compound, symmetry, method, result
trigonal yttrium indium nitride YInN2, P3m1, LDA, conventional cell volume 64.35 Å³; number of formula units Z 1
Hg2STe, P3m1, PET-OMAD-S (machine-learned potential), unit cell volume 119.5 Å³; number of formula units Z 1; volume per atom 29.87 Å³
monoclinic niobium tungsten molybdenum sulfide NbW2MoS8, Pm, rVV10, volume of the conventional unit cell (Z = 1) 225.1 Å³
monoclinic zirconium palladium platinum arsenide Zr3Pd3PtAs4, Cm, PBEsol, unit cell volume 439.5 Å³; number of formula units Z 2
cubic IrZn2 intermetallic, Fm-3m, r2SCAN, cell volume V 198.6 Å³; number of formula units Z 4
Tl2O, P-3m1, r2SCAN+rVV10, cell volume V (Z = 1) 68.70 Å³
monoclinic yttrium aluminum oxide YAlO3, P2_1/m, HSE06, cell volume 133.4 Å³; number of atoms in the cell 10
trigonal Ba3FeTaNbO9, P3m1, SevenNet-l3i5 (machine-learned potential), unit cell volume (15 atoms) 215.5 Å³
Sc2Te3, C2/m, r2SCAN+rVV10, conventional cell volume 2402 Å³; number of atoms in the cell 80
tetragonal Ga3NAs2, I-4m2, r2SCAN, unit-cell volume (Z = 2) 220.4 Å³
monoclinic HfSSe, Cm, PBEsol, volume of the conventional unit cell (24 atoms) 559.9 Å³
SrPdAl3, Fmm2, AM05, conventional cell volume 410.6 Å³; number of formula units Z 4